| Compound | Symmetry | Method | Elastic constant C44 [GPa] | Elastic constant C55 [GPa] | Elastic constant C66 [GPa] | Elastic constant C14 [GPa] | Elastic constant C15 [GPa] | Elastic constant C16 [GPa] |
|---|---|---|---|---|---|---|---|---|
| C9H11NO6S | P-1 | r2SCAN+rVV10 | 12.2 | 4.3 | 5.8 | -0.9 | -0.4 | 0.0 |